Within DFT (r2SCAN), RuRh5Pt6 (Immm, orthorhombic) is found to have a magnitude of ms(Ru) with SOC of 0.96 μ_B.
Within DFT (r2SCAN), CuZnW2O8 (P1, triclinic) is found to have a magnitude of ms(Cu) with SOC of 0.69 μ_B.
Within DFT (r2SCAN), V2CrPt8 (C2/m) is found to have a magnitude of ms(V) with SOC of 1.07 μ_B and a magnitude of ms(Cr) with SOC of 3.15 μ_B.
Within DFT (r2SCAN), Pt3Ag2 (I4/mmm, tetragonal) is found to have a magnitude of ms(Pt) with SOC of 0.00 μ_B.
Pu(BF4)3 (P6_3/m, hexagonal) was studied in DFT (r2SCAN), where its magnitude of ms(Pu) with SOC equals 4.37 μ_B and its net spin magnetic moment including spin–orbit interaction equals 4.85 μB per formula unit.
PbFe(SeO4)2 (C2/m, monoclinic) was studied in r2SCAN+U, where its magnitude of ms(Fe) with SOC equals 3.44 μ_B.
TlIr2F11 (Ibam, orthorhombic) was studied in DFT (r2SCAN), where its magnitude of ms(Ir) with SOC equals 0.74 μ_B and its net spin magnetic moment including spin–orbit interaction equals 3.42 μB per formula unit.
WNi6Rh2 (C2/m, monoclinic) was studied in DFT (r2SCAN), where its magnitude of ms(Ni) with SOC equals 0.56 μ_B, its magnitude of ms(Rh) with SOC equals 0.21 μ_B and its net spin magnetic moment including spin–orbit interaction equals 3.29 μB per formula unit.
Within r2SCAN+rVV10, Ag2MnGeTe4 (Pmn2_1, orthorhombic) is found to have a magnitude of ms(Mn) with SOC of 4.33 μ_B.
Within DFT (r2SCAN), Mn2Pt9In (P4/mmm) is found to have a magnitude of ms(Mn) with SOC of 4.05 μ_B and a net spin magnetic moment including spin–orbit interaction of 9.00 μB per formula unit.
Within DFT (r2SCAN), CeThIr2P2 (P-3m1, trigonal) is found to have a magnitude of ms(Ce) with SOC of 0.44 μ_B.
Fe2NiAu (P4/mmm, tetragonal) was studied in DFT (r2SCAN), where its magnitude of ms(Fe) with SOC equals 3.09 μ_B, its magnitude of ms(Ni) with SOC equals 0.83 μ_B and its net spin magnetic moment including spin–orbit interaction equals 6.80 μB per formula unit.
CsMnUS3 (Cmcm, orthorhombic) was studied in r2SCAN+rVV10, where its magnitude of ms(Mn) with SOC equals 3.84 μ_B, its magnitude of ms(U) with SOC equals 2.08 μ_B and its net spin magnetic moment including spin–orbit interaction equals 2.10 μB per formula unit.
Sr3Mn2WO9 (P-3m1) was studied in DFT (r2SCAN), where its magnitude of ms(Mn) with SOC equals 3.34 μ_B and its net spin magnetic moment including spin–orbit interaction equals 7.99 μB per formula unit.
K2NaNpO4 (P2/m, monoclinic) was studied in DFT (r2SCAN), where its magnitude of ms(Np) with SOC equals 1.62 μ_B and its net spin magnetic moment including spin–orbit interaction equals 1.90 μB per formula unit.
Within r2SCAN+U, MnTi3Sn2(PO4)6 (R3, rhombohedral) is found to have a magnitude of ms(Mn) with SOC of 4.17 μ_B and a net spin magnetic moment including spin–orbit interaction of 5.00 μB per formula unit.
VIr3Al2 (P4/mmm, tetragonal) was studied in DFT (r2SCAN), where its magnitude of ms(V) with SOC equals 0.85 μ_B.
Co2TaGa (P6_3/mmc, hexagonal) was studied in DFT (r2SCAN), where its magnitude of ms(Co) with SOC equals 1.21 μ_B.
Within DFT (r2SCAN), MnRh2Pt (I-4m2) is found to have a magnitude of ms(Mn) with SOC of 3.88 μ_B.
NaCoNp2O8 (Cmmm) was studied in DFT (r2SCAN), where its magnitude of ms(Co) with SOC equals 2.83 μ_B, its magnitude of ms(Np) with SOC equals 0.88 μ_B and its net spin magnetic moment including spin–orbit interaction equals 5.80 μB per formula unit.
NiRhTeO6 (P4_2nm, tetragonal) was studied in r2SCAN+U, where its magnitude of ms(Ni) with SOC equals 1.71 μ_B, its magnitude of ms(Rh) with SOC equals 0.51 μ_B and its net spin magnetic moment including spin–orbit interaction equals 2.99 μB per formula unit.
Within DFT (r2SCAN), TlNiNpS3 (P2_1/m, monoclinic) is found to have a magnitude of ms(Ni) with SOC of 1.01 μ_B and a magnitude of ms(Np) with SOC of 3.00 μ_B.
CsPdI2Br6 (C2, monoclinic) was studied in r2SCAN+rVV10, where its magnitude of ms(Pd) with SOC equals 0.46 μ_B.
Within DFT (r2SCAN), NiAs-type CoSb (P63/mmc) is found to have a magnitude of ms(Co) with SOC of 0.72 μ_B.
Cs2MnTiTe4 (Fddd) was studied in r2SCAN+rVV10, where its magnitude of ms(Mn) with SOC equals 4.24 μ_B, its magnitude of ms(Ti) with SOC equals 0.28 μ_B and its net spin magnetic moment including spin–orbit interaction equals 5.00 μB per formula unit.
Within r2SCAN+U+rVV10, Fr3MnBr5 (I4/mcm, tetragonal) is found to have a magnitude of ms(Mn) with SOC of 4.40 μ_B and a net spin magnetic moment including spin–orbit interaction of 5.00 μB per formula unit.
Within DFT (r2SCAN), Hf6CrSb2 (P-62m) is found to have a magnitude of ms(Cr) with SOC of 2.31 μ_B and a net spin magnetic moment including spin–orbit interaction of 2.58 μB per formula unit.
BaAc3Fe4O12 (Amm2, orthorhombic) was studied in r2SCAN+U, where its magnitude of ms(Fe) with SOC equals 3.81 μ_B.
K3Ac3US8 (R-3m, rhombohedral) was studied in r2SCAN+rVV10, where its magnitude of ms(U) with SOC equals 1.79 μ_B.
RbTl2Ni2F7 (I4/mmm, tetragonal) was studied in r2SCAN+U, where its magnitude of ms(Ni) with SOC equals 1.73 μ_B.
Within r2SCAN+U, Mg2CoWO6 (R3, rhombohedral) is found to have a magnitude of ms(Co) with SOC of 2.56 μ_B.
KYb(SO4)2 (P-1) was studied in DFT (r2SCAN), where its magnitude of ms(Yb) with SOC equals 0.85 μ_B and its net spin magnetic moment including spin–orbit interaction equals 0.91 μB per formula unit.